{"compound": "rhombohedral PtGe4Se3Te2", "space_group": "R3m, #160", "method": "PBEsol", "cell volume V (hexagonal axes) [Å³]": 656.8, "number of formula units Z": 3, "volume per atom [Å³]": 21.89}
{"compound": "rhombohedral barium sulphide", "space_group": "R3m, #160", "method": "SCAN+rVV10", "unit cell volume (hexagonal axes) [Å³]": 389.6, "number of formula units Z": 6}
{"compound": "tetragonal TaPd3Au4", "space_group": "P4mm, #99", "method": "r2SCAN", "unit-cell volume [Å³]": 131.4, "number of atoms in the cell": 8, "volume per atom [Å³]": 16.42}
{"compound": "Gd3GaS6", "space_group": "Cmc21", "method": "r2SCAN", "conventional cell volume [Å³]": 940.0, "number of formula units Z": 4}
{"compound": "CdYSn2", "space_group": "P4/mmm", "method": "HSE06", "volume of the conventional unit cell (Z = 1) [Å³]": 98.97, "volume per atom [Å³]": 24.74}
{"compound": "Sc3CoPt2", "space_group": "P4/mmm", "method": "BEEF-vdW", "volume of the conventional unit cell [Å³]": 104.1, "number of atoms in the cell": 6}
{"compound": "ScIrSb", "space_group": "F-43m", "method": "r2SCAN", "unit-cell volume [Å³]": 251.2, "number of atoms in the cell": 12}
{"compound": "monoclinic potassium tetrabromozincate", "space_group": "P2_1, #4", "method": "r²SCAN+rVV10", "unit cell volume (Z = 2) [Å³]": 448.7}
{"compound": "BaMnGa2Ge", "space_group": "P4/mmm", "method": "HSE06", "conventional cell volume [Å³]": 102.2, "number of formula units Z": 1}
{"compound": "trigonal CMo2", "space_group": "P-3m1, #164", "method": "r2SCAN", "unit-cell volume [Å³]": 37.45, "number of formula units Z": 1}
{"compound": "cubic In8SbAs7", "space_group": "F-43m, #216", "method": "r²SCAN+rVV10", "unit cell volume [Å³]": 1851, "number of formula units Z": 4}
{"compound": "Sr2Cu(PO4)2", "space_group": "C2/m", "method": "r2SCAN", "volume of the conventional unit cell [Å³]": 369.5, "number of formula units Z": 2, "volume per atom [Å³]": 14.21}
{"compound": "ilmenite-type ZnGeO3", "space_group": "R-3", "method": "PBEsol", "cell volume V (hexagonal axes, 30 atoms) [Å³]": 298.2}
{"compound": "tetragonal Mg2HfPt9", "space_group": "P4/mmm, #123", "method": "r2SCAN", "unit cell volume [Å³]": 185.4, "number of atoms in the cell": 12}
{"compound": "rhombohedral Li3PH2", "space_group": "R3c, #161", "method": "r2SCAN", "volume of the conventional unit cell (hexagonal axes) [Å³]": 391.7, "number of formula units Z": 6, "volume per atom [Å³]": 10.88}
{"compound": "trigonal CaMg2Bi2", "space_group": "P-3m1, #164", "method": "MACE-MPA-0 (machine-learned potential)", "cell volume [Å³]": 153.6, "number of formula units Z": 1}
{"compound": "orthorhombic CdHg3S4", "space_group": "Amm2, #38", "method": "r2SCAN", "unit-cell volume [Å³]": 415.6, "number of atoms in the cell": 16}
{"compound": "HgTe", "space_group": "F-43m", "method": "HSE06+D3", "unit-cell volume [Å³]": 268.2, "number of atoms in the cell": 8}
{"compound": "hexagonal Ba3Ca13", "space_group": "P-6m2, #187", "method": "r2SCAN", "volume of the unit cell [Å³]": 761.1, "number of formula units Z": 1}
{"compound": "Os2MnGe", "space_group": "Fm-3m", "method": "r2SCAN", "cell volume [Å³]": 216.2, "number of atoms in the cell": 16}
{"compound": "monoclinic Cu6Sn5", "method": "PBE0", "unit cell volume (44 atoms) [Å³]": 786.7}
{"compound": "rhombohedral TlUF6", "space_group": "R-3, #148", "method": "TM", "cell volume (hexagonal axes) [Å³]": 384.5, "number of formula units Z": 3, "volume per atom [Å³]": 16.02}
{"compound": "tetragonal PtCu2", "space_group": "I4_1/amd, #141", "method": "PET-OMat-S (machine-learned potential)", "cell volume (24 atoms) [Å³]": 316.1}
{"compound": "rhombohedral HfV2TiSi4", "space_group": "R3m, #160", "method": "PBEsol", "cell volume V (hexagonal axes) [Å³]": 352.2, "number of formula units Z": 3, "volume per atom [Å³]": 14.67}